{"formula": "RhSnS", "sg": "P2₁/c, no. 14", "xc": "Slack's formula on r2SCAN's elastic constants", "lattice thermal conductivity at 300 K by Slack's formula [W/(m K)]": 11.4}